Crystal	Symmetry	System	Theory	Result
ScZrAu2	P4/mmm	-	DFT (r2SCAN)	energy above hull 43 meV/atom; cohesive energy 4.83 eV/atom; states at Fermi level 0.64 per eV per atom; unenhanced Sommerfeld coefficient 6.00 mJ/(mol K²); density 11.23 g/cm³; formation energy with spin-orbit coupling -0.723 eV/atom
V<sub>5</sub>Fe	#123	same cell size and shape as Ta<sub>5</sub>Fe	PBEsol+DMFT	electronic heat capacity coefficient γ 40.776 mJ/(mol K²)